[r2SCAN] CuFeSi [#63]: unit cell volume = 139.3 Å³, number of atoms in the cell = 12, volume per atom = 11.61 Å³
[GFN1-xTB (tight binding)] AlGa4SbAs4 [#160]: unit cell volume (hexagonal axes) = 733.9 Å³, number of atoms in the cell = 30
[r2SCAN+rVV10] γ-germanium(II) telluride [#62]: unit cell volume = 215.1 Å³, number of atoms in the cell = 8
[r2SCAN] PbPd2Mg9 [#123]: unit cell volume (12 atoms) = 246.8 Å³, volume per atom = 20.57 Å³
[SevenNet-0 (machine-learned potential)] CuAgCl2 [#156]: unit cell volume = 92.07 Å³, number of formula units Z = 1
[PET-MAD-S 1.6 (machine-learned potential)] Zn2CdCa3N2As2 [#6]: unit cell volume (Z = 1) = 186.7 Å³
[r2SCAN+rVV10] Rb2Ge2S5 [#15]: unit cell volume = 2046 Å³, number of atoms in the cell = 72, volume per atom = 28.41 Å³
[PBEsol] Cr2CN [#123] (remark: not the ground state): unit cell volume (Z = 1) = 33.49 Å³, volume per atom = 8.373 Å³